Within r²SCAN+rVV10, Zn2SnO3(CO3) in C2/m, No. 12 is found to have a density of 5.37 g/cm^3, an energy relative to competing phases of 104 meV/atom and a cohesion energy of 4.79 eV atom⁻¹.

BaIn2Bi in Cmcm, No. 63 was studied in DFT-LDA, where its density equals 7.90 g/cm^3, its energy relative to competing phases equals 33 meV/atom and its DOS(EF) equals 0.44 per eV per atom.

non-crystalline ZrO2-TiO2 (molar ratio 87:13) was studied in r²SCAN+rVV10 (remark: a learned potential made the glass), where its density equals 5.37 g/cm^3.

Within r²SCAN, InTaSe2 in P-6m2, No. 187 is found to have a density of 7.87 g/cm^3, an energy relative to competing phases of -11 meV/atom and a DOS(EF) of 0.39 per eV per atom.